Computed values

## ordered Al0.25Ga0.75O (C2, No. 5)
DD-r2SCANH results
computed band-gap energy: 4.46 eV

## Ru4CeSb12 (Im-3, No. 204)
r2SCAN+D4 results
single-crystal elastic constant C33: 216 GPa
single-crystal elastic constant C44: 49.2 GPa
single-crystal elastic constant C66: 49.2 GPa

## K3Na3VBr8 (R-3m)
r2SCAN+U+rVV10 results
energy above the ground-state hull: 27 meV/atom
density ρ: 3.14 g/cm3

## W3Gd2Ba6O18 (R-3m, No. 166)
r²SCAN results
magnetic moment on the gadolinium atom: 6.81 μ_B

## NaAg2AlF6 (R-3)
r²SCAN results
principal EFG component V_zz at the Al site: 0.063 ×10²¹ V/m²
Al-site field-gradient asymmetry parameter: 0.00
absolute value of eQV_zz/h at the aluminum nucleus: 0.222 MHz
highest Al NQR frequency: 0.067 MHz
principal EFG component V_zz at the F site: 4.91 ×10²¹ V/m²
F-site field-gradient asymmetry parameter: 0.31

## PaSc2IO8 (Cmmm, No. 65)
r²SCAN results
conduction-band effective mass: 1.20 m_0

## SnAu3Sb (P2_1/m, No. 11), Sn-119 Moessbauer spectrometry
r2SCAN+rVV10 results
Sn isomer shift relative to CaSnO3 or SnO2: 2.05 mm/s
nuclear quadrupole splitting of Sn: 0.60 mm/s
principal EFG component V_zz at the Sn site: -6.50 ×10²¹ V/m²
Sn-site field-gradient asymmetry parameter: 0.84

## ScCmSe3 (Cmcm, No. 63)
r²SCAN results
energy above the ground-state hull: 0.0 meV/atom
energy of cohesion: 5.10 eV atom⁻¹
density ρ: 7.24 g/cm3
total magnetization: 0.00 μB per formula unit
formation energy with SOC: -2.004 eV atom⁻¹

## TaIrO4 (I4_1md, No. 109), mobile holes (h⁺)
r2SCAN+SOC results
remark: The undoped crystal's own electrons and holes change the coefficient by 10 μV/K or more up to 10¹⁸ per cm³ at 900 K, and the second set's often at heavier doping and lower temperature too. Those values hang on the gap, and on giving electrons and holes the same relaxation time. r2SCAN usually makes a gap too narrow. HSE06 gives these bands a gap of 2.34 eV
max. power factor/τ (T = 300 K): 9.8 ×10¹⁰ W/(m K² s)
max. power factor/τ (T = 600 K): 22 ×10¹⁰ W/(m K² s)
max. power factor/τ (T = 900 K): 28 ×10¹⁰ W/(m K² s)

## (010)-oriented MoLa3O7 surface (P2_12_12_1, No. 19), top layer 2 O (out of 3 O), then a half-occupied layer of La2Mo2, O (out of 3 O), O, La4O6, O, 3 O and La2Mo2
r2SCAN+U results
E_SS − E_V (filled surface states): 0.21 eV
energy separation of unfilled surface states below the conduction-band bottom: 0.15 eV
average surface stress (f_xx + f_yy)/2 (positive in tension): 0.4 N/m

## Fe64SnSi63 (Pm-3m)
PBEsol results
magnetic moment: 0.00 μB/atom

## AlCuNiMn (F-43m, No. 216)
r²SCAN results
slope of ln(magnetic moment) vs. ln(volume): 0.46
B: 147 GPa

## TlRb2Ge2Cl7 (C2/m, No. 12)
HSE06 results
computed min. direct gap: 2.25 eV
computed fundamental gap including spin–orbit effects: 2.18 eV
computed lowest direct bandgap including spin-orbit interaction: 2.20 eV

## Co8Sc (I4/mmm, No. 139)
r²SCAN results
Bader volume averaged over Sc sites: 9.5 Å3
Bader volume averaged over Co sites: 12.0 Å3

## Cd3SbBr3 (Pm-3m, No. 221)
SCAN results
reflectivity R(λ = 589 nm): 27.43 %
RI at 589 nm: 2.856
extinction coefficient k at 589 nm: 0.934
RI at 193 nm: 1.456
extinction coefficient k at 193 nm: 1.182

## BaSr4Si2Se4 (P21/m)
r²SCAN results
G: 23 GPa
E-modulus: 58 GPa

## PdGeTeS2 (C2/m)
r2SCAN+rVV10 results
specific heat at constant volume at 298 K: 0.307 J/(g K)

## CdBa2As2 (Cmc2_1, No. 36)
r2SCAN+rVV10 results
conduction-band effective mass: 0.19 m_0

## In2Rh5Zr (I4/mmm, No. 139)
r²SCAN results
5p orbital population per In atom (occupied states): 2.1
normalized first moment of the occupied In 5p projected density of states about E_F: -4.17 eV

## MgSiAsP (P-4, No. 81), superlattice, 2/2 stacking
r2SCAN+D4 results
volume per atom: 21.8 Å³/atom

## Co3Ti4 (R-3, No. 148)
r²SCAN results
remark: metallic, and in good metals electrons carry most of the heat
bulk modulus divided by modulus of rigidity: 1.83
longitudinal sound velocity v_L: 6.10 km s⁻¹
sound velocity v_T (shear mode): 3.43 km s⁻¹
average sound velocity: 3.82 km s⁻¹
θ_D: 473 K
κ_L,min: 1.2 W/m·K

## W3Ca3N5 (P-1, No. 2)
r²SCAN results
Bader volume averaged over Ca sites: 13.0 Å3
Bader volume averaged over W sites: 15.9 Å3
Bader volume averaged over N sites: 15.5 Å3

## C4H5IN2O (P-1, No. 2), biaxially strained by -3% in the (010) plane
HSE06+D3 results
maximum first-shell bond length around oxygen: 1.397 angstrom
strain perpendicular to the (010) plane: 2.063 %

## CeLiClF4 (C2/m, No. 12)
r²SCAN results
ΔH_f: -3.44 eV atom⁻¹

## PtPd4Ta2 (C2/m, No. 12)
r²SCAN results
spectral reflectance R(λ) at 450 nm: 54 %
spectral reflectance R(λ) at 550 nm: 50 %
spectral reflectance R(λ) at 633 nm: 51 %
spectral reflectance R(λ) at 650 nm: 51 %

## Cu4LaGeP2 (P4/nmm, No. 129), V_P^{×} defect, P-rich conditions
r²SCAN results
formation energy: 1.44 eV

## Al7Ni4Ca3 (C2/m, No. 12)
r²SCAN results
elastic modulus c44: 64.0 GPa
elastic modulus c55: 31.1 GPa
elastic modulus c66: 49.6 GPa
elastic modulus c15: -8.6 GPa
elastic modulus c25: 5.3 GPa
elastic modulus c35: 12.9 GPa

## amorphous C85Si15 (2.808 g/cm3)
r2SCAN+rVV10 results
remark: a learned potential made the glass; this method failed its lab check; its conductivities tend to be low
Allen-Feldman thermal conductivity at 100 K: 0.432 W/m·K
Allen-Feldman thermal conductivity at 150 K: 0.752 W/m·K
Allen-Feldman thermal conductivity at 200 K: 1.04 W/m·K
Allen-Feldman thermal conductivity at 250 K: 1.28 W/m·K
Allen-Feldman thermal conductivity at 400 K: 1.74 W/m·K
Allen-Feldman thermal conductivity at 500 K: 1.91 W/m·K

## In3Al3As2Sb4 (Cm), neutral Al vacancy (next to 2 As and 2 Sb), 36-atom cell
r²SCAN results
mean outward displacement of first-shell atoms from the defect site: -0.149 angstrom
largest displacement of a host atom: 0.590 angstrom

## Sn4PtBa (Cmcm, No. 63)
r²SCAN results
intraband plasma frequency: 4.30 eV
√⟨v_F²⟩: 6.18 ×10⁵ m/s
ρ_0λ product: 17.8 ×10⁻¹⁶ Ω m²
lowest plasma frequency ω_p: 4.10 eV
largest principal value of ω_p: 4.40 eV
electrical resistivity times electron mean free path (ρ·λ) for transport along the best axis: 17.0 ×10⁻¹⁶ Ω m²

## Mn3C (Pnma, No. 62)
r²SCAN results
axial thermal expansivity (1/a)(da/dT) at 300 K: 13.4 ppm/K
b-axis CTE at 300 K: 9.5 ppm/K
axial thermal expansivity α_c at 300 K: 12.3 ppm/K
measured: linear thermal expansion coefficient = 7 10⁻⁶/K

## BiHo (Fm-3m, No. 225)
r2SCAN+rVV10 results
average on-site harmonic force constant for holmium: 94 N/m
average on-site harmonic force constant for bismuth: 109 N/m